crystal & symmetry & system & method & result \\
\hline
C7H9NO4S & P-1 & - & r2SCAN+rVV10 & electron density of states mass 4.1 m_e; effective density of conduction states at 300 K 2.1e+20 per cm³; distance to the next conduction band 0.03 eV; hole mass 5.0 m_e; hole density of states mass 7.2 m_e; effective density of valence states at 300 K 4.8e+20 per cm³ \\
LaZrZnCd & I4/mmm & - & GGA-PBEsol & lowest optical phonon at the zone centre (negative if imaginary) 46.35 cm⁻¹ \\
FeZr3F15 & R-3c & 600 K & r2SCAN+U & median free path (heat carriers) 3.9 nm; median speed (heat carriers) 3.0 km/s; median lifetime (heat carriers) 1.2 ps \\
Ag2BiGeTe4 & I-42m & - & r2SCAN+rVV10 & absorption of a small sphere in water (400 to 700 nm) 9.8 μm²/μm³; absorption of a small sphere in water (700 to 1350 nm) 5.0 μm²/μm³ \\
ordered ZnGe0.5Si0.5N2 & P21 & - & r2SCAN meta-GGA & nearest neighbours (Si–N) 1.75 Å; nearest neighbours (Ge–N) 1.84 Å; nearest neighbours (Zn–N) 2.01 Å \\
TlGaCl4 (thallium tetrachlorogallate) & Pnma & - & r2SCAN+rVV10 shifted to the HSE06 gap & refractive index at long wavelengths 1.82; electronic permittivity 3.30; refractive index at 589 nm 1.85; birefringence at long wavelengths 0.044; birefringence at 589 nm 0.048; Abbe number 33 \\
CrNi15Al4 & P4/mmm & - & r2SCAN meta-GGA & calculated band gap 0.00 eV \\
Ru5AuAl6 & Immm & - & r2SCAN meta-GGA & interband ε2 (3 eV) 11; interband ε2 (5 eV) 6.2 \\